Cl on S's site in NbS3 (space group P21/c) (site 4e at 0.13 0.07 0.92, in the growth that favours it most) was studied in r²SCAN+rVV10 with HSE06 band edges, where its energy of formation for net charge +1 with the electron chemical potential at the VBM equals 0.74 eV, its energy of formation for net charge 0 with the electron chemical potential at the VBM equals 1.13 eV and its energy of formation for net charge -1 with the electron chemical potential at the VBM equals 1.80 eV.
Within r²SCAN with HSE06 band edges, Vac_Zn in ordered Cd₀.₅Zn₀.₅O (space group Pna2₁) (growth conditions giving the lowest defect formation energy) (remark: further charges may be stable) is found to have an energy of formation for net charge +4 with the electron chemical potential at the VBM of 4.19 eV, an energy of formation for net charge +2 with the electron chemical potential at the VBM of 3.45 eV, an energy of formation for net charge +1 with the electron chemical potential at the VBM of 4.03 eV, an energy of formation for net charge 0 with the electron chemical potential at the VBM of 4.59 eV, an energy of formation for net charge -1 with the electron chemical potential at the VBM of 5.52 eV and an energy of formation for net charge -2 with the electron chemical potential at the VBM of 6.70 eV.
Within r²SCAN with HSE06 band edges, N_O in scheelite-type SrMoO₄ (space group I4₁/a) (growth conditions giving the lowest defect formation energy) (remark: further charges may be stable) is found to have an energy of formation for net charge +3 with the electron chemical potential at the VBM of -2.17 eV, an energy of formation for net charge +2 with the electron chemical potential at the VBM of -0.79 eV, an energy of formation for net charge +1 with the electron chemical potential at the VBM of 0.92 eV, an energy of formation for net charge 0 with the electron chemical potential at the VBM of 2.63 eV and an energy of formation for net charge -1 with the electron chemical potential at the VBM of 5.09 eV.
Vac_Sr in S5 Se1 Sr6 (space group C2/m) (8j position, fractional coordinates 0.25, 0.33, 0.75, at the defect's most favourable allowed chemical potentials) was studied in r²SCAN+rVV10 with HSE06 band edges, where its energy of formation for net charge +4 with the electron chemical potential at the VBM equals 1.82 eV, its energy of formation for net charge +3 with the electron chemical potential at the VBM equals 1.81 eV, its energy of formation for net charge +2 with the electron chemical potential at the VBM equals 1.73 eV, its energy of formation for net charge +1 with the electron chemical potential at the VBM equals 2.68 eV, its energy of formation for net charge 0 with the electron chemical potential at the VBM equals 3.52 eV and its energy of formation for net charge -1 with the electron chemical potential at the VBM equals 3.66 eV.
N_S in tetragonal SiS₂ (space group I4̄2d) (growth conditions giving the lowest defect formation energy) was studied in r²SCAN with HSE06 band edges, where its energy of formation for net charge +1 with the electron chemical potential at the VBM equals 2.70 eV, its energy of formation for net charge 0 with the electron chemical potential at the VBM equals 2.57 eV and its energy of formation for net charge -1 with the electron chemical potential at the VBM equals 3.63 eV.
Within r²SCAN+rVV10 with HSE06 band edges, Te_Sb in Sb1 Se3 Y1 (space group P2₁/m) (growth conditions giving the lowest defect formation energy) is found to have an energy of formation for net charge +1 with the electron chemical potential at the VBM of 0.36 eV, an energy of formation for net charge 0 with the electron chemical potential at the VBM of 1.00 eV and an energy of formation for net charge -1 with the electron chemical potential at the VBM of 1.66 eV.
Within r²SCAN+rVV10 with HSE06 band edges, Ni on Ga's site in GaPoBr (space group P21/c) (in the growth that favours it most) (remark: further charges may be stable) is found to have an energy of formation for net charge +2 with the electron chemical potential at the VBM of 1.68 eV, an energy of formation for net charge +1 with the electron chemical potential at the VBM of 1.47 eV, an energy of formation for net charge 0 with the electron chemical potential at the VBM of 1.63 eV, an energy of formation for net charge -1 with the electron chemical potential at the VBM of 2.34 eV, an energy of formation for net charge -2 with the electron chemical potential at the VBM of 4.53 eV and an energy of formation for net charge -3 with the electron chemical potential at the VBM of 7.29 eV.
S_P in P3 Sr1 (space group C2/m) (8j position, fractional coordinates 0.15, 0.25, 0.99, at the defect's most favourable allowed chemical potentials) was studied in r²SCAN with HSE06 band edges, where its energy of formation for net charge +1 with the electron chemical potential at the VBM equals 1.52 eV, its energy of formation for net charge 0 with the electron chemical potential at the VBM equals 2.07 eV and its energy of formation for net charge -1 with the electron chemical potential at the VBM equals 2.75 eV.